Compound, Space group, Theory, Result
AuAg4, "Immm, orthorhombic", r2SCAN meta-GGA, unit cell volume (10 atoms) 173.2 Å³
GaVC2, P63mc, DFT (PBEsol), unit cell volume 96.11 Å³; number of atoms in the cell 8
Ga3AlAs4, "Cm, monoclinic", DFT (PBEsol), unit cell volume 363.2 Å³; number of formula units Z 2
Pb2SrCaTe4, "P2/m, monoclinic", r2SCAN meta-GGA, unit cell volume 282.6 Å³; number of atoms in the cell 8
LaRh2P2, "P4/nmm, tetragonal", r2SCAN meta-GGA, unit cell volume (10 atoms) 169.6 Å³
Ta2Cd, I4/mmm, r2SCAN meta-GGA, unit cell volume 113.3 Å³; number of atoms in the cell 6
BiGaTe, "Cm, monoclinic", r2SCAN+rVV10, unit cell volume 372.1 Å³; number of formula units Z 4; volume per atom 31.01 Å³
CeRh3, "Pm-3m, cubic", optB86b-vdW, unit cell volume 65.52 Å³; number of atoms in the cell 4
Cd3Be2S5, "R3m, rhombohedral", PET-OMat-S (machine-learned potential), "unit cell volume (hexagonal axes, Z = 3) 635.4 Å³"
Sn7GeW8O33, "P1, triclinic", r2SCAN+U, unit cell volume 651.7 Å³; number of atoms in the cell 49
hexagonal GeSb4Te7, -, rVV10, unit cell volume 397.4 Å³; number of atoms in the cell 12; volume per atom 33.11 Å³
BeZnTe2, "Pmc21, orthorhombic", PET-MAD-S 1.6 (machine-learned potential), unit cell volume (8 atoms) 204.6 Å³
cubic CdS, "F-43m, cubic", SevenNet-0+D3(BJ) (machine-learned potential), unit cell volume 202.2 Å³; number of atoms in the cell 8
Ta6NiPt, "Pm-3, cubic", MACE-MPA-0 (machine-learned potential), unit cell volume (8 atoms) 132.8 Å³
Cd2Ga2O5, "R3m, rhombohedral", HSE06 hybrid DFT, unit cell volume (hexagonal axes) 341.3 Å³; number of formula units Z 3
Sc4PdPt2, "I4/mmm, tetragonal", DFT (PBEsol), unit cell volume 255.8 Å³; number of atoms in the cell 14
As3Se2, "R-3m, rhombohedral", DFT (PBEsol), "unit cell volume (hexagonal axes, 15 atoms) 320.6 Å³"
L12 ZrPt3, Pm-3m, r2SCAN meta-GGA, unit cell volume (Z = 1) 65.04 Å³; volume per atom 16.26 Å³
Cd2ZnGaSi2As5S, "P1, triclinic", HSEsol, unit cell volume (12 atoms) 270.7 Å³
AuCd-type MoIr, -, PET-OMAD-S (machine-learned potential), unit cell volume (4 atoms) 58.10 Å³
Na2AgAuS2, P-6m2, MS0, unit cell volume 123.6 Å³; number of atoms in the cell 6; volume per atom 20.59 Å³
InAl2As2Sb, "Cm, monoclinic", r2SCAN+SOC, unit cell volume 319.8 Å³; number of atoms in the cell 12
ordered Hf0.125Ti0.875S, "P-6m2, hexagonal", PET-MAD-S 1.6 (machine-learned potential), unit cell volume 243.7 Å³; number of atoms in the cell 16
HfMoZr4N6, Pm, MACE-MPA-0 (machine-learned potential), unit cell volume (12 atoms) 142.5 Å³
Sc6Cu3Ga, P4/nmm, r2SCAN meta-GGA, unit cell volume 381.0 Å³; number of formula units Z 2; volume per atom 19.05 Å³
Nb2Sn3Ge, "Fdd2, orthorhombic", DFT (PBEsol), unit cell volume 1001 Å³; number of formula units Z 8; volume per atom 20.86 Å³
Na2LiCa6N3Te3, "C2/m, monoclinic", r2SCAN meta-GGA, unit cell volume 647.3 Å³; number of formula units Z 2
VS, Pnma, r2SCAN meta-GGA, unit cell volume (Z = 4) 108.0 Å³
SnSi2C3, "P3m1, trigonal", rVV10, unit cell volume (6 atoms) 78.99 Å³
RbLi2ScAs2, "P-3m1, trigonal", DFT-LDA, unit cell volume 126.4 Å³; number of atoms in the cell 6
Mn6AlSi, "P4/mmm, tetragonal", r2SCAN meta-GGA, unit cell volume 101.4 Å³; number of formula units Z 1
BeF2, "I-4, tetragonal", DFT (PBE), unit cell volume (30 atoms) 599.1 Å³